crystal, space group, case, theory, remark, result
NaSn2(PO4)3, R-3c, interstitial Sn, r2SCAN with HSE06 band edges, further charges may be stable, E(+4/+2) - E_VBM 0.66 eV; E_CBM - E(+4/+2) 4.70 eV; E(0/-2) - E_VBM 4.47 eV; E_CBM - E(0/-2) 0.89 eV
Ti4C3N, Pm-3m, -, r2SCAN meta-GGA, -, C11 557 GPa; C12 133 GPa; C44 209 GPa
HfCrC, P-62m, "(0001) surface, ending in Hf3C over Cr3C2", r2SCAN meta-GGA, -, E_vac − EF 3.7 eV
Ti5NiSb3, P6_3/mcm, -, r2SCAN meta-GGA, -, total DOS at the Fermi energy calculated with SOC 0.64 per eV per atom
La2ZnBi4, P-4m2, -, r2SCAN meta-GGA, -, width of the photon-energy range with indefinite permittivity 0.14 eV; C*ab 3; perceptual lightness L* 74; red–green coordinate a* 1; colour coordinate b* -3; plasma energy (minimum over polarisation directions) 2.11 eV
SrPb2SnTe4, P2/m, cell parameters taken from CaPb2SnTe4, HSE06 hybrid DFT, -, theoretical minimum vertical band gap 0.898 eV
HfNi5, Cmmm, -, DFT (PBEsol), -, lowest q = 0 optical phonon frequency ν_opt (minus sign if imaginary) 130.1 1/cm
Ca3BiSb, Pmmn, -, r2SCAN with spin–orbit coupling, "The undoped crystal's own electrons and holes change the coefficient by 10 μV/K or more up to 10¹⁸ per cm³ at 600 K and up to 10¹⁹ at 900 K, and the second set's often at heavier doping and lower temperature too. Those values hang on the gap, and on giving electrons and holes the same relaxation time. r2SCAN usually makes a gap too narrow", Seebeck coefficient α at 600 K without doping 102 μV/K